First-principles data

r2SCAN predicts that MgAu2Al (space group P63/mmc, No. 194) has a shear modulus of 49.0 GPa, a Young's modulus of 128 GPa, a Poisson ratio of 0.31, a density of 10.4 g/cm³, a hydrostatic bulk modulus of 112 GPa and a universal anisotropy index of 0.08.
HLE17 predicts that BiTlF6 (space group Fm-3m) (+2.4% uniaxial strain along [001]) has a calculated band gap of 2.95 eV.
HSE06 gives CdZn4Se5 (space group R3m, No. 160) ((0001) biaxial strain, ε = -1.5%) a lowest optical phonon at the zone centre (negative if imaginary) of 31.59 cm⁻¹.
r2SCAN gives Sc4Mg (space group I4/m, No. 87) a site moments (Sc) of 0.50 μB and a site moments (Mg) of 0.07 μB.
r2SCAN predicts that Pd8AgAl2 (space group Immm, No. 71) has an interband ε2 (0.5 eV) of 84, an interband ε2 (0.75 eV) of 57, an interband ε2 (1 eV) of 40, an interband ε2 (1.25 eV) of 31, an interband ε2 (1.5 eV) of 25 and an interband ε2 (2 eV) of 19.
r2SCAN gives NaInNb(PO4)3 (space group R-3, No. 148) a shear modulus of 47 GPa and a Young's modulus of 115 GPa.
r2SCAN predicts that Fe2MnGa (space group F-43m) has a permittivity at 633 nm (ε1) of 1.5 and a permittivity at 633 nm (ε2) of 15.
TPSS gives Ta3NbMo2C6 (space group P3m1, No. 156) a formation energy of -0.42 eV per atom.
r2SCAN gives CaFe2P2 (space group I4/mmm, No. 139) a vibrational free energy (50 K) of 43 meV/atom, a vibrational free energy (100 K) of 41 meV/atom, a vibrational free energy (200 K) of 28 meV/atom, a vibrational free energy (298 K) of 5 meV/atom, a vibrational free energy (600 K) of -106 meV/atom and a vibrational free energy (1000 K) of -311 meV/atom.
r2SCAN gives Ca3Au2Zn2As4 (space group P-3m1, No. 164) a mean Bader basin volume (Ca) of 14.0 Å³, a mean Bader basin volume (Au) of 26.2 Å³, a mean Bader basin volume (Zn) of 16.3 Å³ and a mean Bader basin volume (As) of 28.7 Å³.
r2SCAN predicts that Ce8CN3Cl4 (space group R-3m) has an electrons per atom (filled shells, N 2p) of 3.8, a band centre from the Fermi level (filled shells, N 2p) of -3.56 eV, an electrons per atom (filled shells, Cl 3p) of 5.3 and a band centre from the Fermi level (filled shells, Cl 3p) of -6.81 eV.
PBEsol gives Al3GaO4 (space group C2, No. 5) ((001) biaxial strain, ε = -1%) a volume of 12.6 Å³ per atom.